{"compound": "a-O-Al-Si (25 at.% Al and 12.5 at.% Si, balance O)", "system": "point defect C_O, mean value for the sites sampled", "method": "DFT-HSE06", "remark": "this method failed its lab check; a learned potential made the glass; HSE06 spreads holes too much in silica", "effective Hubbard U in charge state +1 [eV]": 0.08, "effective Hubbard U in charge state 0 [eV]": 0.39, "effective Hubbard U in charge state -1 [eV]": 0.86}
{"compound": "a-O-Si (33.3 at.% Si, balance O)", "system": "point defect Ca_i, mean value for the sites sampled", "method": "DFT-HSE06", "remark": "this method failed its lab check; a learned potential made the glass; HSE06 spreads holes too much in silica; only 2 of 6 sites gave a value", "effective Hubbard U in charge state +1 [eV]": -0.61}
{"compound": "amorphous La2O3", "system": "Pt on La's site, mean over sites", "method": "DFT-HSE06", "remark": "this method failed its lab check; a learned potential made the glass", "effective Hubbard U in charge state 0 [eV]": -0.04, "effective Hubbard U in charge state -1 [eV]": 1.47, "effective Hubbard U in charge state -2 [eV]": -0.82}
{"compound": "a-O-In (40 at.% In, balance O)", "system": "point defect Pt_In, mean value for the sites sampled", "method": "DFT-HSE06", "remark": "this method failed its lab check; a learned potential made the glass", "effective Hubbard U in charge state 0 [eV]": -0.53}
{"compound": "a-O-Zr (33.3 at.% Zr, balance O)", "system": "point defect B_i, mean value for the sites sampled", "method": "DFT-HSE06", "remark": "this method failed its lab check; a learned potential made the glass; only 1 of 6 sites gave a value", "effective Hubbard U in charge state +2 [eV]": -0.26}
{"compound": "amorphous Al2O3", "system": "Co on Al's site, mean over sites", "method": "DFT-HSE06", "remark": "this method failed its lab check; a learned potential made the glass; only 2 of 6 sites gave a value", "effective Hubbard U in charge state 0 [eV]": 1.84}